When Li4Ba3Sb4 in Immm is calculated with DFT-PBE, the conventional cell volume is 638.7 Å³ and the number of atoms in the cell is 22.
When Co2In2Si3 in P3m1 is calculated with DFT-r2SCAN, the conventional cell volume (Z = 3) is 339.1 Å³.
When Tb3MnB7 in Cmcm is calculated with DFT-r2SCAN, the conventional cell volume (Z = 4) is 509.5 Å³ and the volume per atom is 11.58 Å³.
When 2H-CuScO2 in P63/mmc is calculated with DFT-r2SCAN, the cell volume (Z = 2) is 101.7 Å³.
We ran HISS+SOC on BaCaAg2AsP in C2/m and found that its cell volume V is 579.4 Å³ and its number of formula units Z is 4.
We ran DFT-PBEsol on Te in Pm-3m and found that its cell volume V (1 atom) is 31.30 Å³.
When Co2Ge3 in P-3m1 is calculated with DFT-r2SCAN, the volume of the unit cell is 67.80 Å³ and the number of formula units Z is 1.
We ran DFT-r2SCAN on NbZnGa in P4/nmm and found that its cell volume (6 atoms) is 93.12 Å³.
We ran vdW-DF-cx on MgAs2Te4 in R-3m and found that its volume of the unit cell (hexagonal axes, 21 atoms) is 582.8 Å³.
We ran EAM (force field) on FePd5 in Cmmm and found that its volume of the unit cell is 170.9 Å³, its number of atoms in the cell is 12 and its volume per atom is 14.25 Å³.
We ran DFT-PBE on ZrV3N4 in Cmmm (remark: not the ground state; doubtful) and found that its unit cell volume is 155.0 Å³ and its number of formula units Z is 2.
We ran DFT-r2SCAN on Sc4La in I4/m and found that its unit cell volume (Z = 2) is 270.5 Å³.
When Na3LaS3 in Pm-3m is calculated with r2SCAN+rVV10, the unit cell volume (7 atoms) is 188.3 Å³.
When Ba4CdO5 in I4/mmm is calculated with SevenNet-0+D3(BJ) (machine-learned potential), the volume of the unit cell (20 atoms) is 399.7 Å³.
When B3 AlP is calculated with GFN1-xTB (tight binding), the volume of the unit cell (8 atoms) is 172.0 Å³.
When Hg4MgS4Se in R3m is calculated with DFT-r2SCAN, the cell volume V (hexagonal axes) is 781.4 Å³ and the number of formula units Z is 3.
When Sc2MnAlC in P4/mmm is calculated with DFT-r2SCAN, the cell volume V is 80.30 Å³, the number of atoms in the cell is 5 and the volume per atom is 16.06 Å³.
We ran DFT-r2SCAN on Ni9IrPt2 in C2/m and found that its unit cell volume is 283.0 Å³ and its number of formula units Z is 2.
When Ho2FeAl8 in P4/mmm is calculated with DFT-r2SCAN, the cell volume V (11 atoms) is 195.8 Å³.
When Zn8S3Se3Te2 in P3m1 is calculated with DFT (LDA), the cell volume V is 347.1 Å³, the number of formula units Z is 1 and the volume per atom is 21.70 Å³.
We ran PET-OMAD-S (machine-learned potential) on Cs2SO3 in P-3m1 and found that its unit cell volume is 275.6 Å³ and its number of formula units Z is 2.
We ran AM05 on KSrSb in P4/nmm and found that its unit cell volume (Z = 2) is 259.5 Å³ and its volume per atom is 43.25 Å³.
When TiSiC2 in P63mc is calculated with PET-OMAD-S (machine-learned potential), the unit-cell volume (Z = 2) is 93.08 Å³.
When Cs5KH4F2 in C2/m is calculated with DFT-HSE06, the cell volume is 704.3 Å³ and the number of atoms in the cell is 24.